Computed values

TaCoGe [P42/mmc]; MACE-MPA-0 (machine-learned potential); energy relative to the F4̄3m ordering: 223.2 meV/atom
Ir-Rh-Zn-Al compound IrRhZnAl [P4₂/mmc, no. 131]; DFT-HSE06 (remark: doubtful: it includes the strain energy of another functional's geometry); energy relative to the F4̄3m ordering: 15.50 meV/atom